* indium ruthenium vanadium oxide In<sub>12</sub>RuV<sub>3</sub>O<sub>28</sub> (space group Imm2, no. 44), element: Ru: DFT (r2SCAN) V<sub>zz</sub>(Ru) -9.01 10²¹ V/m², asymmetry parameter of the electric field gradient at the ruthenium site 0.20, quadrupole coupling of ¹⁰¹Ru 100.24 MHz, frequency of ¹⁰¹Ru's highest NQR line 29.83 MHz